First-principles data

With r²SCAN+rVV10, we obtain for monoclinic Rb2CaThSe4 (P2/m, monoclinic) an electron band mass of 0.79 m_0.